Simulation summary

| compound | symmetry | case | functional | calculated Eg [eV] |
|---|---|---|---|---|
| Ba3OS2 | P-3m1 | - | r2SCAN+rVV10 | 2.40 |
| PtPd3Ni2Si3 | Amm2 | -0.75% biaxial strain in the (001) plane | DFT (r2SCAN) | 0.00 |
| Tl2InAt3 | Immm | - | r2SCAN+rVV10 | 1.30 |
| Rb2MnS3 | Cmce | - | hybrid DFT (HSE06) | 0.74 |